First-principles data

Q: What does r²SCAN+SOC give for HfGe2 (space group Cmcm) (+2% uniaxial strain along [001])?
A: The DOS near EF (about ±0.2 eV) is 0.250 states/eV per atom.

Q: What does r2SCAN meta-GGA give for Ir₄GaAl₃ (space group P4/mmm, tetragonal)?
A: The volume is 13.5 A^3/atom.

Task: estimate the r²SCAN with HSE06 band edges result for Zn on Se's site in ZnBeSe2 (space group I-42d).
Answer: unpaired-spin count for q = +2 0.00, unpaired-spin count for q = +1 1, unpaired-spin count for q = 0 0.00, unpaired-spin count for q = -1 1 and unpaired-spin count for q = -2 0.00

Q: What does r2SCAN meta-GGA give for BaCuCrSe₃ (space group P2₁/m, monoclinic) (at 300 K)?
A: The median free path ℓ of the phonons that carry heat is 34 nm, the median phonon group velocity (heat-carrying modes) is 2.1 km s⁻¹ and the median heat-carrier lifetime is 16 ps.

Q: What does HSEsol give for C14 HfAl2 (space group P63/mmc)?
A: The formation enthalpy is -0.51 eV per atom.

Task: estimate the r2SCAN meta-GGA result for TiAs₂O₇ (space group P2₁/c, monoclinic).
Answer: F_vib including zero-point energy at 50 K 79 meV/atom, F_vib including zero-point energy at 100 K 77 meV/atom, F_vib including zero-point energy at 200 K 69 meV/atom, F_vib including zero-point energy at 298 K 54 meV/atom, F_vib including zero-point energy at 600 K -27 meV/atom and F_vib including zero-point energy at 1000 K -186 meV/atom

Task: estimate the r²SCAN+rVV10 result for Rb₃NpPu₂S₆ (space group C2/m, monoclinic).
Answer: electron effective mass 11.00 mₑ

Task: estimate the r²SCAN+rVV10 result for the TaSe₂/1L-GaSe junction.
Answer: unrelaxed separation energy per unit area 0.249 J m-2, height of the monolayer above the substrate surface 3.48 angstrom, WF of the contact 5.61 eV and change in vacuum level upon adsorption of the 2D material -0.233 eV